Y2Si3O3N4 (P-421m), holes by r²SCAN+SOC → Seebeck coefficient at 900 K (doping 1e+18 per cm³) 723 μV/K, Seebeck coefficient at 900 K (doping 1e+19 per cm³) 525 μV/K, Seebeck coefficient at 900 K (doping 1e+20 per cm³) 328 μV/K, Seebeck coefficient at 900 K (doping 1e+21 per cm³) 147 μV/K
Ba3Pd3Zn (C2/m) by r²SCAN → plasma frequency 2.17 eV, rms Fermi velocity 3.80 ×10⁵ m/s, resistivity times mean free path 43.4 ×10⁻¹⁶ Ω m², lowest plasma frequency 1.92 eV, highest plasma frequency 2.39 eV, resistivity times mean free path along best axis 33.7 ×10⁻¹⁶ Ω m²
layered antiperovskite Na<sub>4</sub>OI<sub>2</sub> by r²SCAN → isochoric specific heat at 298 K 0.454 J/(g K)
CoRh<sub>2</sub>Pt<sub>9</sub> (No. 123) by r²SCAN → sizes of spin moments (with spin-orbit coupling, Co) 2.31 μB, sizes of spin moments (with spin-orbit coupling, Rh) 0.09 μB
FeIrCl<sub>6</sub> (No. 163) by HSE → computed least direct gap 2.03 eV, computed band gap with spin-orbit coupling 1.81 eV
Ba2TlTaO6 (Fm-3m), -0.8% uniaxial strain along [001] by PET-OMat-S (machine-learned potential) → energy relative to the unstrained cell 0.449 meV/atom, uniaxial stress, positive in tension -1.189 GPa
ordered ZnS<sub>0.25</sub>Se<sub>0.25</sub>Te<sub>0.5</sub> (No. 25) by HSE → computed widest gap near the Fermi level 1.873 eV, computed gap between filled and empty levels 1.873 eV
TmOs<sub>2</sub>Si<sub>2</sub> (No. 139) by r²SCAN → unscreened plasma energy of free electrons 4.76 eV, least unscreened plasma energy over polarisations 4.45 eV, lowest plasmon 21.33 eV, plasmonic quality −ε1/ε2 at 633 nm 0.07, sunlight absorbed by an opaque piece 47 %, daylight through a 10 nm film 47 %
Zr<sub>4</sub>GeC<sub>2</sub>S (No. 187) by r²SCAN+rVV10 → energy of formation -1.29 eV per atom
InSCl (No. 14) by r²SCAN+rVV10 → bulk over shear modulus 1.88, longitudinal sound speed 3.36 km/s, transverse sound speed 1.87 km/s, mean sound speed 2.09 km/s, Debye temperature 214 K, minimum lattice thermal conductivity 0.47 W/(m K)
TlOH·H<sub>2</sub>O (No. 14) by rev-vdW-DF2 → volume 11.7 Å³ per atom
montroydite (HgO), n-type conduction by r²SCAN+SOC → Seebeck coefficient at 600 K (doping 1e+18 per cm³) -669 μV/K, Seebeck coefficient at 600 K (doping 1e+19 per cm³) -471 μV/K, Seebeck coefficient at 600 K (doping 1e+20 per cm³) -273 μV/K, Seebeck coefficient at 600 K (doping 1e+21 per cm³) -82 μV/K